L12 ScPd3 in Pm-3m, neutral Pd vacancy / r2SCAN with the RPA's correction / RPA-corrected palladium vacancy formation energy 2.05 eV